Simulation summary

compound; symmetry; method; remark; magnetic moment per atom [μB per atom]
ZrTiGe2N5; P3m1; DFT (r2SCAN); -; 0.00
Gd2TaO5; P-1; DFT (r2SCAN); the magnetic order is undecided; 0.00